Computed values

ScAlSe3 (space group C2/m) / r2SCAN, of the electrons alone, at long wavelengths / birefringence magnitude 0.308 / refractive index 2.515
monoclinic PbRu(CN)$_{4}$ (space group P2$_{1}$) / r2SCAN, of the electrons alone / birefringence magnitude 0.205 / refractive index 1.917
monoclinic NbO$_{2}$(ClO$_{2}$) (space group C2) / r2SCAN, of the electrons alone, at long wavelengths / birefringence magnitude 0.443 / refractive index 2.023
K2Ni3Te4 (space group Fmmm) / r2SCAN, of the electrons alone, at long wavelengths / birefringence magnitude 0.348 / refractive index 3.157
orthorhombic rubidium niobium telluride Rb$_{3}$NbTe$_{4}$ (space group Cmc2$_{1}$) / r2SCAN, of the electrons alone, at long wavelengths / birefringence magnitude 0.079 / refractive index 2.207
rhombohedral Zr$_{3}$N$_{4}$ (trizirconium tetranitride) (space group R-3m) / r2SCAN, of the electrons alone, at long wavelengths / birefringence magnitude 0.269 / refractive index 3.119 [measured: Zr3N4 (phase not stated): refractive index = 3.2]
rhombohedral SrCaNF (space group R3m) / r2SCAN, of the electrons alone / birefringence magnitude 0.184 / refractive index 2.044
hexagonal potassium zinc arsenide KZnAs (space group P6$_{3}$/mmc) / r2SCAN, of the electrons alone, at long wavelengths / birefringence magnitude 1.158